formula  symmetry  theory  E above hull [meV per atom]  crystal binding energy relative to isolated atoms [eV per atom]  crystallographic density D$_x$ [g/cm^3]
C$_{12}$H$_{14}$N$_4$  P$\bar{1}$, #2  r2SCAN+rVV10  167  4.86  1.51